When Cu3Te (Pm-3m) is calculated with HISS+SOC, the unit cell volume (Z = 1) is 61.45 Å³ and the volume per atom is 15.36 Å³. When hexagonal Ni₆LaSi₄ (P-6m2) is calculated with DFT-PBE, the unit cell volume is 145.3 Å³ and the number of formula units Z is 1. We ran DFT-PBEsol on orthorhombic In₃PAsSb (Imm2) and found that its unit cell volume is 351.2 Å³, its number of atoms in the cell is 12 and its volume per atom is 29.27 Å³. We ran SevenNet-l3i5 (machine-learned potential) on rhombohedral In₂PAs (R3m) and found that its unit cell volume (hexagonal axes) is 336.4 Å³ and its number of formula units Z is 3. When A15 NiV₃ is calculated with r²SCAN+rVV10, the unit cell volume is 99.12 Å³, the number of formula units Z is 2 and the volume per atom is 12.39 Å³. We ran r²SCAN+D3(BJ) on C14H10N2 (P21/c) and found that its unit cell volume (52 atoms) is 465.7 Å³. When orthorhombic tin(IV) oxide (C222₁) is calculated with DFT-PBE, the unit cell volume (24 atoms) is 564.7 Å³. We ran GFN1-xTB (tight binding) on hexagonal silver monochloride (P6₃mc) and found that its unit cell volume is 110.7 Å³ and its number of formula units Z is 2.